Compound	Symmetry	Theory	Result
CaLaPd2Cu2	P-3m1	DFT (r2SCAN)	shear modulus 23.7 GPa; Young's modulus 63.9 GPa; Poisson ratio 0.35; density 6.89 g/cm³; hydrostatic bulk modulus 65.3 GPa; universal anisotropy index 0.47
MgZn3Se4	I-42m	DFT (r2SCAN)	shear modulus 26 GPa; Young's modulus 68 GPa
SrAgAu2Al2	P-3m1	DFT (r2SCAN)	shear modulus 37.6 GPa; Young's modulus 96.6 GPa; Poisson ratio 0.29; density 8.41 g/cm³; hydrostatic bulk modulus 72.3 GPa; universal anisotropy index 0.30
Sr3MgIn	Cmcm	DFT (r2SCAN)	shear modulus 14.4 GPa; Young's modulus 35.0 GPa; Poisson ratio 0.21; density 3.44 g/cm³; hydrostatic bulk modulus 20.5 GPa; universal anisotropy index 0.75
NaAlF4	Cmcm	DFT (r2SCAN)	shear modulus 44.7 GPa; Young's modulus 112 GPa; Poisson ratio 0.25; density 2.95 g/cm³; hydrostatic bulk modulus 70.8 GPa; universal anisotropy index 0.62
YZrSe3	C2	r²SCAN+rVV10	shear modulus 35.6 GPa; Young's modulus 88.0 GPa; Poisson ratio 0.24; density 5.42 g/cm³; hydrostatic bulk modulus 55.2 GPa; universal anisotropy index 0.65
Y3CrPt12	P4/mmm	DFT (r2SCAN)	shear modulus 75.1 GPa; Young's modulus 200 GPa; Poisson ratio 0.33; density 16.6 g/cm³; hydrostatic bulk modulus 196 GPa; universal anisotropy index 0.29
lanarkite-type Pb2MoO5	-	DFT (r2SCAN)	shear modulus 16 GPa; Young's modulus 42 GPa